Calculated properties

LiSi₂N₃ (Cmc2₁) by the RPA on formation and cohesion (on r²SCAN's orbitals) => cohesive energy E_coh from ACFDT-RPA 5.37 eV/atom, energy of formation from the elements within the RPA -1.25 eV/atom
UHgTlBr₆ (P3̄1c) by r²SCAN+U => formation energy relative to the convex hull 130 meV per atom, crystallographic density Dx 4.88 g/cm^3
RuCoSb₆ (C2/m) by r2SCAN => Sb 5p electron count per atom (filled states) 3.2, band center ε_5p − EF of occupied Sb states -2.72 eV
RhRuScSi₂ (I4̄m2) by r2SCAN => avg. Bader charge (Sc) 1.68 e, avg. Bader charge (Ru) -1.22 e, avg. Bader charge (Rh) -1.27 e, avg. Bader charge (Si) 0.40 e
ordered Mg₀.₅Cd₀.₅Sc₄Zr (I4/mmm) by AM05 => electronic DOS in a window of about ±0.4 eV centered on the Fermi energy 1.460 states/eV per atom
In₅NP₄ (R3m), uniaxial [0001] strain of +1.5% by r2SCAN => a-axis lattice constant 4.041 Å, unit cell dimension c 50.51 Å, crystallographic density Dx 4.966 g/cm^3, average nearest-neighbor distance ⟨dNN⟩ 2.441 Å, minimum first-shell coordination distance d_min of In 2.180 Å, maximum distance from In to its first-shell neighbors 2.576 Å
ZnV₂ (Fmmm) by r2SCAN => principal EFG component Vzz at the V site 2.38 ×10²¹ V/m², V-site field-gradient asymmetry parameter 0.86, V quadrupolar coupling magnitude 3.00 MHz, highest zero-field quadrupole resonance frequency of the V nuclei 0.590 MHz, principal EFG component Vzz at the Zn site -5.25 ×10²¹ V/m², Zn-site field-gradient asymmetry parameter 0.75
RhGeTe (Pbca), self-trapped electron by r2SCAN (remark: no self-trapped carrier was found) => polaron self-trapping energy 0.00 eV
ordered Ga₀.₅Al₀.₅N (R3̄m), at 8 GPa by SevenNet-l3i5 (machine-learned potential) => atomic volume 8.8 Å3/atom
Fe₅Ni (P2/m) by HSE06 => magnetization M 2.63 Bohr magnetons per atom
SnSc₂MgO₆ (R3), holes by HSE06 + SOC => maximum PF/τ at 300 K 30 ×10¹⁰ W/(m K² s), maximum PF/τ at 600 K 33 ×10¹⁰ W/(m K² s), maximum PF/τ at 900 K 30 ×10¹⁰ W/(m K² s)
AgCeKS₃ (Cmcm) by r²SCAN+rVV10 shifted to the HSE06 gap => refractive index na at 589 nm 3.19, RI at 589 nm (along b) 2.52, refractive index along the c axis at 589 nm 3.44
amorphous Fe₆₅Zr₂₀Co₉Si₆ by r2SCAN (remark: a learned potential made the glass) => harmonic specific heat at 500 K 0.394 J/(g K), harmonic specific heat at 600 K 0.397 J/(g K)
Ag2ScInS4 (P2221), 2 + 2 superlattice by HSE06 => average bond length from Sc to its 4 closest atoms 2.451 Å
NbPd12Ga3 (P4/mmm) by r2SCAN => 400–700 nm absorption cross section per volume of a sphere in water in the small-particle limit 11 μm²/μm³, 700–1350 nm absorption cross section per volume of a sphere in water in the small-particle limit 3.0 μm²/μm³
Hf2Pt3Zn (P4mm), (001) surface by r2SCAN => surface energy σ 1.87 J m⁻²
ordered Hg₀.₂₅Cd₀.₇₅Se (P4̄3m) by HSE06 => computed VBM–CBM gap 1.03 eV
NiSr₂Ge₃ (P6/mmm), (202̄1) slab by RPBE (remark: on (20−21), next to Ge, Ni and Sr) => activation barrier Ea for dissociating gaseous N₂ on the surface, calculated with the RPBE functional 2.20 eV, DFT-RPBE N₂ dissociation barrier relative to the adsorbed molecule 3.03 eV, transition-state energy ETS for dissociative adsorption of N₂ with the RPBE functional 2.205 eV, RPBE energy of N₂ fragments coadsorbed on neighboring sites 1.94 eV
Tl2SiTe3 (Pnma) by vdW-DF-cx => crystallographic density Dx 7.05 g/cm^3, energy above the convex hull of competing phases 36 meV per atom
Ag2SiTe3 (Cc) by HSE06 + SOC => ni(600 K) 1.6e+15 per cm³, ni(900 K) 1.1e+17 per cm³
Sn₂Ga₃IrSc₃ (P6̄2m) by r2SCAN => Ga 4p electron count per atom (filled states) 2.3, band center ε_4p − EF of occupied Ga states -4.12 eV, Sn 5s electron count per atom (filled states) 1.3, band center ε_5s − EF of occupied Sn states -8.36 eV, Sn 5p electron count per atom (filled states) 3.1, band center ε_5p − EF of occupied Sn states -3.27 eV
TaLi₇O₆ (R3), interstitial H by DD-RSH-CAM => (+/-) transition level above the valence band 5.68 eV, (+/-) transition level below the conduction band 2.50 eV
Ga5Al (P21/m) by r2SCAN => enthalpy of formation 0.09 eV/atom
AlGeTe (R3̄m), temperature: 600 K by r²SCAN+rVV10 => percentage ratio of third-order to harmonic forces under classical thermal sampling 23, Γ_4ph as a percentage of Γ_total for heat-carrying phonons 20, Wigner coherence term as a percentage of total κL 1